DFT-r2SCAN predicts that SmInSn₂ intermetallic (No. 123) has a unit cell volume (4 atoms) of 104.1 Å³.
WC gives germanium(II) selenide (No. 221) a unit cell volume of 39.46 Å³ and a number of atoms in the cell of 2.
DFT-r2SCAN gives sodium nickel oxide (Na₃Ni₂O₆) (No. 12) a volume of the unit cell (Z = 2) of 222.4 Å³.
DFT-PBEsol predicts that magnesium carbodiimide (No. 62) has a cell volume V of 168.2 Å³, a number of formula units Z of 4 and a volume per atom of 10.51 Å³.